Simulation summary

Rb3Ba4AgHf2Zr2Nb4O24 (Cmm2)
functional: r²SCAN
volume of the unit cell (80 atoms): 1112 Å³
volume per atom: 13.90 Å³

C6Cl2N2S4 (P21/c)
functional: rVV10
unit cell volume (Z = 2): 461.8 Å³
volume per atom: 16.49 Å³

TlB2F7 (Pa-3)
functional: r²SCAN0
volume of the conventional unit cell (40 atoms): 599.6 Å³

Pd5Sb3 (C2/c)
functional: r²SCAN
unit cell volume: 585.6 Å³
number of formula units Z: 4

Pt2Pd2GeSi (P-6m2)
functional: GGA-PBEsol
unit cell volume (6 atoms): 86.57 Å³
volume per atom: 14.43 Å³

Rb2HfF6 (P-3m1)
functional: r²SCAN
volume of the unit cell: 154.1 Å³
number of atoms in the cell: 9

AuCsC2 (P4/mmm)
functional: rev-vdW-DF2
unit-cell volume (Z = 1): 118.8 Å³

AlInO3 (P63/mmc)
functional: r²SCAN
conventional cell volume: 108.9 Å³
number of atoms in the cell: 10